First-principles data

formula	space group	method	remark	result	measured
Sc2GaTiO5	P63/mmc	r2SCAN+U	-	density 4.35 g/cm³; energy above competing phases 369 meV/atom; states at Fermi level 0.17 per eV per atom	-
Fe2HfLa	P2/m, monoclinic	r²SCAN	-	density 8.96 g/cm³; energy above competing phases 46 meV/atom; cohesive energy 5.05 eV/atom; states at Fermi level 0.66 per eV per atom	-
B2K3O12Ta3	P-62m, hexagonal	r²SCAN	-	density 5.54 g/cm³; energy above competing phases -16 meV/atom; cohesive energy 6.51 eV/atom	density = 5.61 g/cm³ (single crystal, measured density)
Co2Fe3Y	P6/mmm, hexagonal	r2SCAN+rVV10	-	density 7.22 g/cm³; energy above competing phases 78 meV/atom; cohesive energy 4.93 eV/atom; states at Fermi level 0.56 per eV per atom	-
HfO4Sn	C2/c, monoclinic	r²SCAN	-	density 8.83 g/cm³; energy above competing phases 75 meV/atom; cohesive energy 6.26 eV/atom	-
Mg6N7Ti8	R-3m, rhombohedral	r²SCAN	-	density 3.76 g/cm³; energy above competing phases 45 meV/atom; cohesive energy 5.17 eV/atom; states at Fermi level 0.40 per eV per atom	-
BiHf2Ir2PtScSnTe	Imm2, orthorhombic	r²SCAN	-	density 12.33 g/cm³; cohesive energy 5.90 eV/atom	-
C15 Ir2La	-	r²SCAN	-	density 15.22 g/cm³; energy above competing phases -116 meV/atom; cohesive energy 6.84 eV/atom; states at Fermi level 0.31 per eV per atom	-
amorphous Fe70Si20P5Zr5	-	r²SCAN	a learned potential made the glass	density 6.82 g/cm³	-
O3-potassium chromium disulfide	-	r2SCAN+rVV10	-	density 3.20 g/cm³; energy above competing phases -67 meV/atom; cohesive energy 3.99 eV/atom	-
amorphous Zr0.5Hf0.35Al0.15O1.497N0.285	-	r2SCAN+rVV10	a learned potential made the glass	density 6.801 g/cm³; Young's modulus 157.288 GPa; mean coordination of the cations 6.037; mean bond length 2.102 Å; formation energy -3.270 eV/atom	-
MoTi2	I4/mmm, tetragonal	r²SCAN	-	density 6.42 g/cm³; energy above competing phases 47 meV/atom; cohesive energy 5.04 eV/atom; states at Fermi level 1.22 per eV per atom	-
Al2As5In6N3	R3m, rhombohedral	r²SCAN	-	density 5.522 g/cm³; mean distance to the nearest neighbour 2.324 Å; lattice constant a 3.924 Å; lattice constant c 78.46 Å; mean distance from the N site to its 4 nearest neighbours 2.262 Å	-
C3N4Zr8	C2/m, monoclinic	r²SCAN	-	density 6.82 g/cm³; energy above competing phases 24 meV/atom; cohesive energy 7.33 eV/atom; states at Fermi level 0.18 per eV per atom	-
TiRuTeO7	P21	r2SCAN+rVV10	-	density 5.99 g/cm³; energy above competing phases 21 meV/atom; cohesive energy 5.18 eV/atom	-
Al4CoIr5	P4/mmm, tetragonal	r²SCAN	-	density 14 g/cm³	-
Cr3Hf2Pt	R-3m, rhombohedral	r²SCAN	-	density 12.90 g/cm³; mean distance to the nearest neighbour 2.623 Å; lattice constant a 4.895 Å; lattice constant c 13.17 Å; mean distance from the Cr site to its 6 nearest neighbours 2.502 Å	-
Co4TiZn	F-43m, cubic	r²SCAN	-	density 7.90 g/cm³	-
Nb3SbTe3	P63/m, hexagonal	r2SCAN+rVV10	-	density 7.22 g/cm³; energy above competing phases 7 meV/atom; cohesive energy 4.84 eV/atom; states at Fermi level 0.32 per eV per atom	-
CoHf4Pt	I422, tetragonal	r²SCAN	-	density 14.12 g/cm³; energy above competing phases 70 meV/atom; cohesive energy 6.47 eV/atom; states at Fermi level 0.75 per eV per atom	-
CaO4Pd3	Pm-3n, cubic	r²SCAN	-	density 7.35 g/cm³; energy above competing phases -104 meV/atom; cohesive energy 4.57 eV/atom; states at Fermi level 0.13 per eV per atom	-
Bi3Cl16Li3PbZn	P-4, tetragonal	r²SCAN	-	density 4.23 g/cm³; energy above competing phases 20 meV/atom; cohesive energy 2.93 eV/atom	-
RbCuPdSe5	P21/m	r²SCAN	-	density 5.20 g/cm³; energy above competing phases -15 meV/atom; cohesive energy 3.18 eV/atom	-
La6RhRu2	C2/m, monoclinic	r²SCAN	-	density 6.72 g/cm³	-